First-principles data

Cs2KAgF6 (space group Fm-3m) was studied in r2SCAN+rVV10, where its density equals 4.60 g/cm³ and its cohesive energy equals 3.51 eV/atom.
TiOsP (space group Ima2) was studied in r²SCAN, where its density equals 10.82 g/cm³, its energy above competing phases equals 21 meV/atom, its cohesive energy equals 6.31 eV/atom and its states at Fermi level equals 0.46 per eV per atom.
Within HSE06+D3, NiHfS2Br2 (space group R-3m) is found to have a net magnetic moment of 0.3 μB/atom.
RbGa3 (space group I-4m2) was studied in G0W0 from r2SCAN (with r2SCAN's spin-orbit coupling added), where its calculated least direct gap by G0W0 with spin-orbit coupling equals 0.73 eV and its calculated excess of the least direct gap over the band gap by G0W0 with spin-orbit coupling equals 0.19 eV.
Within SCAN, SrAl2TiO6 (space group P4/mmm) is found to have a mean electron effective mass of 0.98 m_e.
LaOSe (space group Cmce) was studied in an optimally tuned hybrid with spin-orbit coupling, where its calculated band gap equals 1.8 eV.
Within PET-OMat-S+D3(BJ) (machine-learned potential), a nanosheet of CdI2-type hafnium(IV) sulfide (1 monolayer) is found to have a cleavage energy of 0.4 J/m2.
Within r²SCAN, Li2IrSi (space group F-43m) is found to have a volume of 12 Å³/atom.